First-principles data

| Formula | Symmetry | Method | Result |
|---|---|---|---|
| Mg2BaS3 | Immm | r2SCAN | unit-cell volume 277.8 Å³; number of atoms in the cell 12; volume per atom 23.15 Å³ |
| Sr2Ni2GaGe | P4mm | SevenNet-l3i5 (machine-learned potential) | unit cell volume 141.7 Å³; number of formula units Z 1 |
| In2Hg2Cu2TeS5 | P1 | HISS+SOC | cell volume V (12 atoms) 285.9 Å³; volume per atom 23.83 Å³ |
| Al3YIn2N6 | Cm | LDA | conventional cell volume (Z = 2) 307.2 Å³ |
| cobalt tetrafluoride (CoF4) | R-3m | r²SCAN+U | conventional cell volume (hexagonal axes) 656.1 Å³; number of formula units Z 9 |
| Pt4NiLa | P6/mmm | r2SCAN | volume of the conventional unit cell 321.1 Å³; number of atoms in the cell 18 |
| TaInTl2S5 | Cc | r2SCAN | unit cell volume 941.8 Å³; number of formula units Z 4 |
| GaPdCo6N2 | P4/mmm | PBEsol | unit cell volume (Z = 1) 102.5 Å³ |
| GaAlN2 | P3m1 | PET-OMat-S (machine-learned potential) | cell volume 179.0 Å³; number of atoms in the cell 16; volume per atom 11.19 Å³ |
| Mo2WTa3 | P4/mmm | SCAN | unit cell volume (Z = 1) 98.24 Å³ |
| SnGe5C2 | Cmm2 | OFR2 | unit cell volume 287.4 Å³; number of formula units Z 2 |
| Fe2W4B | Fd-3m | PBE | volume of the unit cell (112 atoms) 1499 Å³ |
| Rh5LaSb2 | Immm | r2SCAN | volume of the unit cell (Z = 2) 298.6 Å³ |
| Pb4H6Cl10Si4 | P-1 | HSE06+D3 | conventional cell volume (24 atoms) 667.8 Å³ |
| Ga3TiHfSb | Cmcm | r2SCAN | conventional cell volume 434.2 Å³; number of formula units Z 4 |
| CuNi2Ti | I-4m2 | SevenNet-l3i5 (machine-learned potential) | unit cell volume 96.58 Å³; number of atoms in the cell 8; volume per atom 12.07 Å³ |